Calculated properties

WC run on MnVAsPb [P3m1, #156] (remark: another spin order may be lower) finished: net magnetic moment = 2.98 μB/formula unit
r²SCAN run on Cu4SiS4 [P21/c, #14] finished: net magnetic moment = 0.00 μB/formula unit
r²SCAN run on Sc6InGa [P-6m2, #187] finished: net magnetic moment = 3.73 μB/formula unit
r²SCAN run on Mg2Cr5C3 [Pm, #6] (remark: the magnetic order is undecided) finished: net magnetic moment = 6.17 μB/formula unit
revPBE run on VHfCN [P4/mmm, #123] (remark: doubtful) finished: net magnetic moment = 0.24 μB/formula unit
WC run on Pb2ZrRuO6 [Fm-3m, #225] (remark: another spin order may be lower) finished: net magnetic moment = 2.00 μB/formula unit
r²SCAN+rVV10 run on NaOs2P2 [I4/mmm, #139] finished: net magnetic moment = 0.00 μB/formula unit
rev-vdW-DF2 run on orthorhombic YFeO3 [Pnma] (remark: in its own antiferromagnetic order) finished: net magnetic moment = 0.00 μB/formula unit
r²SCAN run on SrGa2GeN4 [I-42m] finished: net magnetic moment = 0.00 μB/formula unit
r²SCAN+U run on NaMnSi2O6 pyroxene finished: net magnetic moment = 4.0 μB/formula unit
r²SCAN+U run on Ba8Mn8O23 [Cm] finished: net magnetic moment = 0.00 μB/formula unit
r²SCAN+rVV10 run on Zn3In2S6 [P3m1, #156] finished: net magnetic moment = 0.00 μB/formula unit
r²SCAN run on Y4ZrN5 [I4/m, #87] finished: net magnetic moment = 0.00 μB/formula unit
r²SCAN run on Rb2Pd7As4 [R-3m] finished: net magnetic moment = 0.00 μB/formula unit
PBEsol run on Fe3Pt5CoNi [Pm, #6] (remark: another spin order may be lower) finished: net magnetic moment = 13.19 μB/formula unit
r²SCAN run on TiNb7Ga24 [P4/mmm, #123] finished: net magnetic moment = 0.00 μB/formula unit
r²SCAN run on MnRhP [P4/nmm, #129] finished: net magnetic moment = 3.35 μB/formula unit
r²SCAN run on AgSbP2S6 [R-3, #148] finished: net magnetic moment = 0.00 μB/formula unit
r²SCAN run on Hf4C3Sb [P63/mmc, #194] finished: net magnetic moment = 0.00 μB/formula unit
r²SCAN run on KNiMoF6 [F-43m, #216] finished: net magnetic moment = 5.00 μB/formula unit
PBEsol run on Rh6NiAl5 [Cmmm, #65] (remark: other calculations of this phase find no net moment) finished: net magnetic moment = 0.88 μB/formula unit
r²SCAN run on HgPb3 [Pm-3m, #221] finished: net magnetic moment = 0.00 μB/formula unit
r²SCAN run on CsGeAs3O6 [R3m, #160] finished: net magnetic moment = 0.00 μB/formula unit
r²SCAN run on Sc5Zr5Ga6 [Amm2] finished: net magnetic moment = 0.00 μB/formula unit